Computed values

crystal; space group; case; method; remark; result
Fr2PaBr6; Fm-3m; -; r2SCAN+rVV10; -; "energy above hull 0.0 meV/atom; density 5.57 g/cm³; formation energy with spin-orbit coupling -1.939 eV/atom"
CoNi2Ga; P4/mmm; -2% uniaxial strain along [001]; DFT-PBEsol; -; "density of states within about 0.2 eV of the Fermi level 1.105 states/eV per atom; mean Fermi velocity 2.030 10⁵ m/s; spin polarisation near the Fermi level -71.62 %; largest spin moment on one atom 1.267 μB; energy relative to the unstrained cell 2.062 meV/atom; uniaxial stress, positive in tension -2.796 GPa"
ordered Mg0.25Cd0.5Hg0.25S0.25Se0.75; Pm, #6; -; LAK; -; calculated band gap 1.10 eV
P21/m ZrSe3 (001) on top of Cmcm Ta3N5 (001); -; -; r2SCAN+rVV10; -; "work of separation 0.587 J/m²; shortest distance across 2.84 Å; interface dipole 0.0103 eV"
Ca5AuPb4; P4/mmm, #123; -; DFT-r2SCAN; -; "plasma frequency 5.78 eV; rms Fermi velocity 9.85 ×10⁵ m/s; resistivity times mean free path 16.0 ×10⁻¹⁶ Ω m²; lowest plasma frequency 2.20 eV; highest plasma frequency 6.90 eV; resistivity times mean free path along best axis 11.8 ×10⁻¹⁶ Ω m²"
BaMnSi2S6; C2/c; -; DFT-HSE06; -; calculated least direct gap 3.31 eV
Hf2TiIn; I4/mmm, #139; -; DFT-r2SCAN; -; resistivity times mean free path along worst axis 53.3 ×10⁻¹⁶ Ω m²
KAs2F7; P21/c, #14; -; r2SCAN+rVV10; -; calculated least direct gap 5.40 eV
Ia-3 Lu2O3(110) on Ia-3 Gd2O3(110); -; -; r2SCAN+rVV10 with HSE06 band edges; 4f levels left out; "valence offset (film less substrate) -0.0136 eV; conduction offset (film less substrate) 0.311 eV"
Al2ScSn; P4/mmm, #123; -; PET-OMat-S (machine-learned potential); -; formation energy -0.34 eV/atom
In2Al4N3As3; P3m1; -; MACE-MPA-0 (machine-learned potential); -; "shear modulus (Hill average) 32.46 GPa; Young's modulus (Hill average) 87.30 GPa; elastic constant C11 123.5 GPa; elastic constant C12 73.57 GPa; elastic constant C13 70.86 GPa; elastic constant C33 173.0 GPa"
Tl2SrBe2F8; C2, #5; -; r2SCAN+rVV10; -; "nearest neighbours (Be–F) 1.54 Å; nearest neighbours (Sr–F) 2.49 Å; nearest neighbours (Tl–F) 2.63 Å"